{"compound": "Mg₂N₃O₂Ti₃", "space_group": "I4/mmm, #139", "method": "r²SCAN", "volume [Å3/atom]": 9}
{"compound": "CuHLiO₅S", "space_group": "P2₁/m, #11", "method": "r²SCAN", "volume [Å3/atom]": 11}
{"compound": "AsSeTa", "space_group": "Immm, #71", "method": "r²SCAN", "volume [Å3/atom]": 19}
{"compound": "W-Pd compound WPd₂", "space_group": "Immm, #71", "method": "PET-OMAD-S (machine-learned potential)", "volume [Å3/atom]": 15}
{"compound": "potassium lanthanum neptunium sulfide (K₃La₂NpS₆)", "space_group": "C2/m, #12", "method": "r²SCAN+rVV10", "volume [Å3/atom]": 28}
{"compound": "C₁₂H₁₀O₂S₂", "space_group": "P2₁/c, #14", "method": "r²SCAN+rVV10", "volume [Å3/atom]": 10}
{"compound": "Cr-Fe-Pt compound CrFe₂Pt₄", "space_group": "P4/mmm, #123", "method": "r²SCAN", "volume [Å3/atom]": 14}
{"compound": "lanthanum tin nitride (La₆Sn₃N₂)", "space_group": "I4/mmm, #139", "method": "r²SCAN", "volume [Å3/atom]": 30}